Computed values

Calculations on UFe2Ge2 [I4/mmm] with BEEF-vdW yield a total spin moment of 1.47 μB/formula unit.
With DFT-PBE, we obtain for ScTaMnCo [P4mm] a total spin moment of 0.18 μB/formula unit.
Calculations on half-Heusler HoPdBi with DFT-r2SCAN (remark: other calculations of this phase find no net moment) yield a total spin moment of 3.68 μB/formula unit.
Calculations on MgZn2-type ScOs2 with optB88-vdW yield a total spin moment of 0.00 μB/formula unit.
Calculations on Rh2VSn [I4/mmm] with DFT-r2SCAN (remark: in its own antiferromagnetic order) yield a total spin moment of 0.00 μB/formula unit.
With DFT-r2SCAN, we obtain for YTaON2 [Cmcm] a total spin moment of 0.00 μB/formula unit.
With DFT-PBE, we obtain for UBC [Cmcm] a total spin moment of 0.00 μB/formula unit.
Calculations on La2ZnO4 [Cmce] with DFT-r2SCAN yield a total spin moment of 0.00 μB/formula unit.